{"formula": "a-In₀.₇₅Ga₀.₂₅O₁.₅", "xc": "r2SCAN+rVV10", "remark": "a learned potential made the glass", "Cahill-Pohl minimum thermal conductivity at 300 K [W/m-K]": 0.88, "Cahill-Pohl minimum thermal conductivity at high temperature [W/m-K]": 0.97, "longitudinal acoustic (LA) sound velocity vLA [km/s]": 4.76, "shear wave speed [km/s]": 2.44}
{"formula": "Ba2Ag4InGe3", "sg": "P-4m2", "xc": "GGA-PBEsol", "remark": "without LO-TO splitting", "highest optical phonon frequency at Γ [cm-1]": 175}
{"formula": "ZnSe₂O₅", "sg": "No. 60", "case": "Cl at the O position (Cl_O), site 4c at 0 0.43 0.25", "xc": "r2SCAN with HSE06 band edges", "remark": "further charges may be stable", "zero-phonon line (ZPL) for hole capture at q = -1 [eV]": 2.42, "dFC (hole capture, initial charge state -1) [eV]": 0.96, "average phonon energy for hole capture in charge state -1 [meV]": 54, "lower bound on the HR factor for hole capture at charge -1": 17.7, "classical barrier for nonradiative hole capture in charge state -1 [eV]": 0.55, "emission peak energy for radiative hole capture in charge state -1 [eV]": 1.46}
{"formula": "TiAu₄Zn₃", "sg": "No. 123", "xc": "r²SCAN", "calculated SOC-corrected band gap [eV]": 0.00}
{"formula": "Mg3TeSe2", "sg": "Immm", "case": "-1% biaxial strain in the (010) plane", "xc": "OFR2", "calculated band-gap energy [eV]": 1.11}
{"formula": "Li₃TcN₃", "sg": "No. 14", "xc": "r²SCAN", "ΔEf [eV per atom]": -0.58}
{"formula": "Tl₂SbSe₃", "sg": "No. 12", "xc": "r2SCAN+rVV10", "DOS(EF) (with SOC) [per eV per atom]": 0.03}
{"formula": "Hf₃TiCN₃", "sg": "No. 123", "xc": "MACE-MPA-0 (machine-learned potential)", "lowest optical-branch frequency at the BZ center (negative for an imaginary mode) [cm-1]": 91.11}
{"formula": "YbPd₂", "sg": "No. 227", "xc": "PET-OMat-S (machine-learned potential)", "bulk elastic modulus [GPa]": 120}
{"formula": "SnNb(PO4)2", "sg": "C2/m", "xc": "r2SCAN shifted to the HSE06 gap", "refractive index at 589 nm in a direction 15° from the b axis": 1.91, "n (λ = 589 nm, E at 32° to a)": 1.93, "589 nm refractive index for polarization 31° off the c-axis": 2.00}
{"formula": "W₂SiGe", "sg": "No. 10", "xc": "GGA-PBEsol", "lowest optical-branch frequency at the BZ center (negative for an imaginary mode) [cm-1]": -125.7}
{"formula": "ZrSnSe₄", "case": "two-dimensional crystal", "xc": "r²SCAN", "remark": "doubtful", "ionization energy [eV]": 5.71}
{"formula": "Cr5O2(PO4)2", "sg": "P-1", "xc": "r2SCAN+U shifted to the HSE06 gap", "absorption threshold for vertical transitions at α = 1 μm⁻¹ [eV]": 3.74, "calculated optical absorption onset relative to Eg [eV]": 0.09, "absorption threshold for vertical transitions at α = 10 μm⁻¹ [eV]": 4.80, "direct optical absorption coefficient α at λ = 589 nm [per μm]": 0.00, "ideal solar cell efficiency for a 0.5 μm thick absorber with direct absorption only [%]": 0.3}
{"formula": "Zr₂MnIr₂CuAl₂", "sg": "No. 42", "xc": "GGA-PBEsol", "ΔEf [eV per atom]": -0.60}
{"formula": "TiNb₄C₄", "sg": "No. 87", "xc": "PET-MAD-S 1.6 (machine-learned potential)", "remark": "without LO-TO splitting", "highest optical phonon frequency at Γ [cm-1]": 676}
{"formula": "anatase TiO₂", "sg": "No. 141", "case": "Mn diffusing interstitially, q=+3, unpaired electrons: 4", "xc": "r²SCAN", "energy barrier for three-dimensional migration [eV]": 0.95}